DFT results

We ran r2SCAN+U on orthorhombic CsCoAcF6 (space group Imma, orthorhombic) and found that its size of the spin moment per cobalt atom with spin-orbit interaction included is 2.63 Bohr magnetons.
When MoCr4Ru (space group F-43m) is calculated with r²SCAN, the mean atoms-in-molecules (AIM) charge on Mo is 0.28 e, the mean atoms-in-molecules (AIM) charge on Cr is 0.13 e and the mean atoms-in-molecules (AIM) charge on Ru is -0.79 e.
When rhombohedral Zr2PS (space group R3m, rhombohedral) is calculated with r²SCAN, the width of the hyperbolic region is 0.00 eV and the mean ε2 over 800–2500 nm (interband only, no Drude term) is 33.
When P2O5 (space group Fdd2) is calculated with HSE, the total magnetic moment per atom is 0.0 Bohr magnetons per atom.
We ran DD-RSH-CAM on W vacancy in WMoTe2Se2 (space group P-6m2) (remark: further charges may be stable) and found that its trap level Et − Ev (1-/2-) is 0.74 eV and its trap depth Ec − Et (1-/2-) is 0.30 eV.
When cubic K2HfWO6 (space group Fm-3m, cubic) is calculated with r²SCAN, the κl,avg (300 K) is 11.80 W m⁻¹ K⁻¹ and the average κL at 300 K (isotopically pure) is 11.93 W m⁻¹ K⁻¹.
We ran optB86b-vdW on the (001) surface of RbIrAs (space group P4/nmm) and found that its E_surf is 0.2 J m-2.
We ran r2SCAN+rVV10 on rhombohedral Y8Te4Se3S (space group R-3m, rhombohedral) and found that its Y 4d projected DOS at the Fermi level (states/eV per Y atom) is 0.55, its Te 5s projected DOS at the Fermi level (states/eV per Te atom) is 0.005, its Te 5p projected DOS at the Fermi level (states/eV per Te atom) is 0.055, its Se 4p projected DOS at the Fermi level (states/eV per Se atom) is 0.032 and its S 3p projected DOS at the Fermi level (states/eV per S atom) is 0.021.
We ran r²SCAN on hexagonal Y3ZnAl3Ge2 (space group P-62m, hexagonal) and found that its mean atoms-in-molecules (AIM) charge on Y is 1.54 e, its mean atoms-in-molecules (AIM) charge on Zn is -1.43 e, its mean atoms-in-molecules (AIM) charge on Al is 0.37 e and its mean atoms-in-molecules (AIM) charge on Ge is -2.16 e.
We ran HSE on corundum-type Mg4Ta2O9 (space group P-3c1) and found that its E_f is -2.9 eV/atom.
We ran r2SCAN+rVV10 on trigonal RbAgGa2Cl8 (space group P-3, trigonal) and found that its EFG tensor eigenvalue Vzz for Rb is 0.37 ×10²¹ V/m², its ηQ(Rb) is 0.00, its abs(CQ) for Rb is 1.18 MHz, its highest zero-field quadrupole resonance frequency of the Rb nuclei is 0.590 MHz, its EFG tensor eigenvalue Vzz for Ag is -1.30 ×10²¹ V/m² and its ηQ(Ag) is 0.00.
We ran r2SCAN with HSE06 band edges on interstitial N (N_i) in monoclinic Y5ScN6 (space group C2/m, monoclinic) (remark: further charges may be stable) and found that its trap depth Ec − Et (3+/2+) is 0.91 eV and its trap depth Ec − Et (2+/1+) is 0.89 eV.
When a defect pair of a Si-on-Hf substitution and a N-on-O substitution (Si_Hf–N_O) in monoclinic hafnium oxide (space group P21/c, monoclinic) is calculated with HSE, the trap level Et − Ev (3+/2+) is 2.14 eV, the trap depth Ec − Et (3+/2+) is 3.54 eV, the trap level Et − Ev (2+/1-) is 2.17 eV and the trap depth Ec − Et (2+/1-) is 3.52 eV.
We ran rVV10 on monoclinic Zr3S3SeTe2 (space group Cm, monoclinic) ((001) plane strained biaxially by -1.5%) and found that its E(ε) − E(0) is 4.890 meV atom⁻¹ and its average in-plane stress (tensile positive) is -1.982 GPa.
We ran PET-OMAD-S (machine-learned potential) on monoclinic diphosphorus triselenide (space group P21/m, monoclinic) and found that its softest optical mode frequency at q = 0 (negative if unstable) is 72.14 cm-1.
We ran BEEF-vdW on the tetragonal MgPtIn(100) surface (space group I4mm, tetragonal) (12.1-Å-thick slab) and found that its theoretical energy gap is 0.0 eV.